The (001) surface of Ti2Cu3 (space group P4/nmm) (ending in Cu over Ti, Cu, Cu and Ti) was studied in DFT-r2SCAN, where its change in distance of the outermost Cu atoms from the slab midplane on relaxation equals 0.03 Å.